Compound & Symmetry & Method & Result \\
\hline
NiAu3 & P4/mmm & r2SCAN & cell volume V 62.89 Å³; number of formula units Z 1 \\
Co2VSi2 & I4/mmm & HSE06 & cell volume V 119.1 Å³; number of formula units Z 2 \\
SnGe3Se2Te2 & Cm & PBEsol & cell volume V (16 atoms) 402.2 Å³ \\
PbSnP2 & R3m & PET-MAD-S 1.6 (machine-learned potential) & cell volume V (hexagonal axes, Z = 3) 385.2 Å³ \\
YAsS2 & Cm & r2SCAN & cell volume V 440.9 Å³; number of atoms in the cell 16 \\
Be4TeSe3 & Amm2 & MACE-MPA-0 (machine-learned potential) & cell volume V 318.6 Å³; number of formula units Z 2 \\
beta-cristobalite silicon dioxide & Fd-3m & r2SCAN & cell volume V (24 atoms) 405.4 Å³ \\
Cs2KAc3Te6 & C2/m & PET-MAD-S 1.6 (machine-learned potential) & cell volume V (Z = 2) 1055 Å³; volume per atom 43.97 Å³ \\